orthorhombic LaPd<sub>2</sub>Au<sub>3</sub> [Imm2, No. 44] by r²SCAN -> quadrupole asymmetry parameter for lanthanum 0.31, Pd-site V<sub>zz</sub> -10.9 ×10²¹ V/m², quadrupole asymmetry parameter for palladium 0.03
tetragonal AgAu<sub>2</sub>O<sub>4</sub> [I4<sub>1</sub>/a, No. 88] by r²SCAN -> quadrupole asymmetry parameter for silver 0.00, O-site V<sub>zz</sub> -12.6 ×10²¹ V/m², quadrupole asymmetry parameter for oxygen 0.51, absolute value of eQV_zz/h at the oxygen nucleus 7.79 MHz, position of the highest-frequency peak in the oxygen NQR spectrum 2.23 MHz
orthorhombic SrCa<sub>2</sub>Ge [Cmcm, No. 63] by r²SCAN -> quadrupole asymmetry parameter for germanium 0.99
cubic Cu<sub>3</sub>MoS<sub>4</sub> [P-43m, No. 215] by r²SCAN -> quadrupole asymmetry parameter for sulfur 0.00, absolute value of eQV_zz/h at the sulfur nucleus 1.27 MHz, position of the highest-frequency peak in the sulfur NQR spectrum 0.636 MHz